Computed values

When Na3Li3V2F12 (R-3c, rhombohedral) is calculated with r2SCAN+U, the B0 is 48 GPa.
We ran HSE06 with r2SCAN's spin-orbit shift on PbO on HgI2 and found that its calculated band gap of HgI2 is 2.56 eV and its calculated band gap of PbO is 3.56 eV.